Computed values

r²SCAN run on Sn4PbS2Se3 (Imm2, #44), at a pressure of 1 GPa finished: maximum first-shell Pb–neighbour separation r_max = 3.085 angstrom, ΔV/V_0 = -2.585 %